C4H20B4Cl2N2O6 [P-1] | HSE06+D3 | conventional cell volume (38 atoms) 359.4 Å³ | volume per atom 9.458 Å³
Zr2S3Se [C2/m] | rVV10 | unit cell volume 587.0 Å³ | number of formula units Z 4 | volume per atom 24.46 Å³